First-principles data

Calculations on MoNb on amorphous SiO2 with r²SCAN with HSE06 band edges (remark: a learned potential made the glass; doubtful) yield a barrier height ΦBp of 5.30 eV.
Calculations on a HfSiS contact to 1L BiOI with r²SCAN+rVV10 with HSE06 band edges (remark: this method failed a lab check: a barrier's change between two contacts, against spectra) yield a barrier height ΦBp of 2.07 eV.
Calculations on Mo3Ba on amorphous HfO2 with r²SCAN with HSE06 band edges (remark: a learned potential made the glass; doubtful) yield a barrier height ΦBp of 4.587 eV.
With r²SCAN with HSE06 band edges, we obtain for crystalline Mo3TiN4 on amorphous Al2O3, with 2 interfacial O atoms per nm² (remark: a learned potential made the glass; doubtful) a barrier height ΦBp of 3.875 eV.
With r²SCAN with HSE06 band edges, we obtain for crystalline HfC on amorphous Al2O3, with 4.5 interfacial O atoms per nm² (remark: a learned potential made the glass; doubtful) a barrier height ΦBp of 4.591 eV.
With r²SCAN with HSE06 band edges, we obtain for Sb3W on amorphous SiO2 (remark: a learned potential made the glass; doubtful) a barrier height ΦBp of 4.76 eV.
With r²SCAN with HSE06 band edges, we obtain for crystalline MoTaN2 on amorphous ZrO2, with 2 interfacial O atoms per nm² (remark: a learned potential made the glass; doubtful) a barrier height ΦBp of 4.026 eV.
Calculations on crystalline TaYN2 on amorphous ZrO2 with r²SCAN with HSE06 band edges (remark: a learned potential made the glass; doubtful) yield a barrier height ΦBp of 4.127 eV.
Calculations on largely disordered AlHf on amorphous HfO2 with 7 O/nm² between them with r²SCAN with HSE06 band edges (remark: a learned potential made the glass; doubtful) yield a barrier height ΦBp of 4.513 eV.
Calculations on Nb3Fe on amorphous ZrO2 with r²SCAN with HSE06 band edges (remark: a learned potential made the glass; doubtful) yield a barrier height ΦBp of 4.06 eV.
Calculations on cubic LaTe(100) on a cubic Bi4Ge3O12(100) substrate with r²SCAN+rVV10 with HSE06 band edges (remark: this method failed a lab check: a barrier's change between two metals on one substrate) yield a barrier height ΦBp of 4.04 eV.
Calculations on crystalline W3YN4 on amorphous Al2O3 with r²SCAN with HSE06 band edges (remark: a learned potential made the glass; doubtful) yield a barrier height ΦBp of 4.629 eV.
Calculations on TaN(10-10) (P-6m2) on a cubic Bi4Si3O12(110) substrate with r²SCAN+rVV10 with HSE06 band edges (remark: this method failed a lab check: a barrier's change between two metals on one substrate) yield a barrier height ΦBp of 3.14 eV.
With r²SCAN with hybrid band edges, we obtain for the 4H-SiC–amorphous Ti0.8Zr0.2O1.22N0.52 interface (remark: a learned potential made the glass) a valence band lineup (4H-SiC measured from Ti0.8Zr0.2O1.22N0.52) of 0.851 eV.
With r²SCAN with HSE06 band edges, we obtain for In3Co on amorphous ZrO2 (remark: a learned potential made the glass; doubtful) a barrier height ΦBp of 3.925 eV.
Calculations on the GaN–amorphous La0.7Sr0.3O1.35 interface with r²SCAN with hybrid band edges (remark: a learned potential made the glass) yield a valence band lineup (GaN measured from La0.7Sr0.3O1.35) of 0.038 eV.
Calculations on Sr3Tc on amorphous SiO2 with r²SCAN with HSE06 band edges (remark: a learned potential made the glass; doubtful) yield a barrier height ΦBp of 6.393 eV.
Calculations on Hf3Al on amorphous ZrO2 with r²SCAN with HSE06 band edges (remark: a learned potential made the glass; doubtful) yield a barrier height ΦBp of 4.202 eV.
Calculations on LaSn on amorphous HfO2 with r²SCAN with HSE06 band edges (remark: a learned potential made the glass; doubtful) yield a barrier height ΦBp of 4.534 eV.
With r²SCAN+rVV10 with HSE06 band edges, we obtain for P4/mbm Nb3Si2(110) on I4mm Pb2ZrTiO6(100) [perovskite (110)] (remark: this method failed a lab check: a barrier's change between two metals on one substrate) a barrier height ΦBp of 2.89 eV.
With r²SCAN with HSE06 band edges, we obtain for crystalline MoNb on amorphous Al2O3 with 2 O/nm² between them (remark: a learned potential made the glass; doubtful) a barrier height ΦBp of 4.157 eV.
Calculations on Al3Nb on amorphous HfO2 with r²SCAN with HSE06 band edges (remark: a learned potential made the glass; doubtful) yield a barrier height ΦBp of 4.35 eV.
With r²SCAN with HSE06 band edges, we obtain for Ba on amorphous Al2O3 (remark: a learned potential made the glass; doubtful) a barrier height ΦBp of 5.02 eV.
Calculations on the 4H-SiC–amorphous Ta0.7Hf0.3O2.35 interface with r²SCAN with hybrid band edges (remark: a learned potential made the glass) yield a valence band lineup (4H-SiC measured from Ta0.7Hf0.3O2.35) of 2.095 eV.
With r²SCAN with HSE06 band edges, we obtain for crystalline Os on amorphous Al2O3 (remark: a learned potential made the glass; doubtful) a barrier height ΦBp of 3.52 eV.
With r²SCAN with HSE06 band edges, we obtain for Ta3Os on amorphous Al2O3 (remark: a learned potential made the glass; doubtful) a barrier height ΦBp of 4.44 eV.
Calculations on largely disordered IrMg on amorphous HfO2 with 4.5 O/nm² between them with r²SCAN with HSE06 band edges (remark: a learned potential made the glass; doubtful) yield a barrier height ΦBp of 3.724 eV.
Calculations on the 4H-SiC–amorphous Al0.9Ti0.1O1.55 interface with r²SCAN with hybrid band edges (remark: a learned potential made the glass) yield a valence band lineup (4H-SiC measured from Al0.9Ti0.1O1.55) of 3.093 eV.
Calculations on crystalline TiV on amorphous ZrO2, with 2 interfacial O atoms per nm² with r²SCAN with HSE06 band edges (remark: a learned potential made the glass; doubtful) yield a barrier height ΦBp of 4.161 eV.
With r²SCAN with HSE06 band edges, we obtain for Ru3Zr on amorphous SiO2 (remark: a learned potential made the glass; doubtful) a barrier height ΦBp of 5.13 eV.
With r²SCAN with hybrid band edges, we obtain for the 1L MoS2–amorphous Ti0.9Zr0.1O2 interface (remark: a learned potential made the glass; this method failed its lab check) a valence band lineup (MoS2 measured from Ti0.9Zr0.1O2) of 2.227 eV.
With r²SCAN with HSE06 band edges, we obtain for crystalline MoRu on amorphous ZrO2, with 4.5 interfacial O atoms per nm² (remark: a learned potential made the glass; doubtful) a barrier height ΦBp of 3.484 eV.